{"compound": "C₆H₆Al₂F₂O₄", "space_group": "P1̄", "method": "r2SCAN+D3(BJ)", "cell volume [Å³]": 204.1, "number of atoms in the cell": 20, "volume per atom [Å³]": 10.21}